formula  space group  theory  result
monoclinic Hf2NbC2  C2/c  r2SCAN meta-GGA  interband ε2 (3 eV) 12; interband ε2 (5 eV) 11
ZrAl3-type MnPd3  -  r2SCAN meta-GGA  interband ε2 (0.5 eV) 71; interband ε2 (0.75 eV) 62; interband ε2 (1 eV) 50; interband ε2 (1.25 eV) 41; interband ε2 (1.5 eV) 27; interband ε2 (2 eV) 19
Pt3B  P2221  r2SCAN meta-GGA  interband ε2 (3 eV) 13; interband ε2 (5 eV) 9.2
hexagonal SrCuAu  P-6m2  r2SCAN meta-GGA  interband ε2 (0.5 eV) 39; interband ε2 (0.75 eV) 24; interband ε2 (1 eV) 8.1; interband ε2 (1.25 eV) 6.0; interband ε2 (1.5 eV) 16; interband ε2 (2 eV) 11